Calculated properties

1. NiSeO3 (Pnma): r²SCAN (remark: not the ground state; doubtful) mean electron mass 2.19 m_e
2. CsZrPS5 (P-1): r²SCAN+rVV10 energy above hull 0.0 meV/atom, cohesive energy 4.43 eV/atom, density 3.13 g/cm³
3. Pb2O3 (P21/c), 600 K: r²SCAN frequency below which heat is carried in 100 nm grains (50%) 40 cm-1, frequency below which heat is carried in 100 nm grains (90%) 333 cm-1
4. Fr3P2 (C2/c): r²SCAN+rVV10 site moments (P) 0.15 μB
5. RbCuMn2Cl8 (P-3): r²SCAN+U+rVV10 shifted to the HSE06 gap refractive index at 589 nm (across c) 1.54, refractive index at 589 nm (along c) 1.48
6. In5AsSb4 (I-4): PBEsol+D3(BJ) volume 32.6 Å³/atom
7. AlTaO4 (P21/c): HSE06+BSE binding energy of the lowest direct exciton 0.778 eV, energy of the lowest bright exciton 4.694 eV, refractive index at 589 nm with excitons 2.196
8. V5Pt (C2/m): r²SCAN states at the Fermi level 0.65 per eV per atom
9. MgFePt2 (P4/mmm), +1% biaxial strain in the (001) plane, other dimensions held: revTPSS net moment 0.90 μB/atom
10. PrTeF (P4/nmm): GGA-PBEsol energy of formation -2.55 eV/atom
11. Tl2PbBi2 (I4mm): r²SCAN+rVV10 energy of formation 0.02 eV/atom
12. chalcopyrite MgSnAs2: HSE calculated band gap 1.26 eV
13. SrCa6Mg2 (C2/m): r²SCAN mean Bader charge (Sr) 1.06 e, mean Bader charge (Mg) -2.82 e
14. fcc Al(110) on tetragonal Na3PaF8(110): r²SCAN+rVV10 (remark: this method failed a lab check: work of separation) work of separation 0.659 J/m²
15. HfSn4Se9Te (P3m1): rVV10 density of states within about 0.4 eV of the Fermi level 0.156 states/eV per atom, shear modulus (Hill average) 16.85 GPa, Young's modulus (Hill average) 43.40 GPa, elastic constant C11 89.83 GPa, elastic constant C12 27.15 GPa, elastic constant C13 18.75 GPa
16. Hg3VS2F6 (C2/m): r²SCAN+U+rVV10 other spins edge below the valence band top 1.24 eV, other spins edge above the conduction band bottom 0.66 eV
17. Os(0001) bonded to HfSiO4(100) (zircon structure): r²SCAN+rVV10 with HSE06 band edges electron barrier 3.03 eV
18. C17H12F4O (P-1): r²SCAN+rVV10 shifted to the HSE06 gap refractive index at long wavelengths 1.84, electronic permittivity 3.38, refractive index at 589 nm 1.94, birefringence at long wavelengths 0.681, birefringence at 589 nm 0.873, onset of direct absorption at 1 per μm 3.52 eV
19. Ca2PbCl6 (C2/m), on the lattice of Ca2PbBr6: r²SCAN+rVV10 lowest optical phonon at the zone centre (negative if imaginary) 11.74 cm⁻¹
20. Cs2LiCuCl4 (Fddd): r²SCAN + SOC valence spin splitting 0.00 meV, valence spin splitting coefficient α 0.00 eV Å, conduction spin splitting 0.00 meV, conduction spin splitting coefficient α 0.00 eV Å
21. Sr12Al14O33 (I-4): r²SCAN energy of formation -3.26 eV/atom
22. PtLi7 (Fm-3m), (001) plane strained biaxially by +2%: GGA-PBEsol energy relative to the unstrained cell 0.393 meV/atom, mean in-plane stress, positive in tension 0.247 GPa
23. NiPbGe (Cmcm), (010) surface, another cut, no spin: r²SCAN surface energy 0.35 J/m2
24. La2TiCo16 (R3m): r²SCAN + SOC spin magnetisation 1.15 T